DFT results

We ran DFT (r2SCAN) on Ca3Pd2Pt (space group Cmmm) and found that its number of electrons in occupied 4d states per Pd atom is 9.7, its normalized first moment of the occupied Pd 4d projected density of states about EF is -2.60 eV, its number of electrons in occupied 5d states per Pt atom is 9.5 and its normalized first moment of the occupied Pt 5d projected density of states about EF is -2.73 eV.

When dipotassium imidodisulfate (space group C2/c, no. 15) is calculated with DFT (r2SCAN), the number of electrons in occupied 3p states per K atom is 6.0, the VBM-referenced center of mass of the occupied K 3p partial DOS is -11.17 eV, the number of electrons in occupied 2p states per N atom is 4.3, the VBM-referenced center of mass of the occupied N 2p partial DOS is -4.71 eV, the number of electrons in occupied 1s states per H atom is 0.5 and the VBM-referenced center of mass of the occupied H 1s partial DOS is -8.00 eV.

We ran DFT (r2SCAN) on WTa₄ (space group I4/m, no. 87) and found that its number of electrons in occupied 5d states per Ta atom is 4.0, its normalized first moment of the occupied Ta 5d projected density of states about EF is -1.90 eV, its number of electrons in occupied 5d states per W atom is 5.1 and its normalized first moment of the occupied W 5d projected density of states about EF is -2.03 eV.

We ran DFT (r2SCAN) on NbZrB₂ (space group Amm2, no. 38) and found that its number of electrons in occupied 4d states per Zr atom is 2.9, its normalized first moment of the occupied Zr 4d projected density of states about EF is -2.21 eV, its number of electrons in occupied 4d states per Nb atom is 4.1, its normalized first moment of the occupied Nb 4d projected density of states about EF is -2.22 eV, its number of electrons in occupied 2p states per B atom is 2.5 and its normalized first moment of the occupied B 2p projected density of states about EF is -3.45 eV.